First-principles data

According to HSE, KNaTaCl6 in P-31c has a theoretical band gap of 1.39 eV.
According to HSE, interstitial H in Mg2Cd2TeSe3 in C2 has a charge-state transition level (1+/1−) referenced to the VBM of 1.62 eV and a charge-state transition level (1+/1−) under the CBM of 0.77 eV.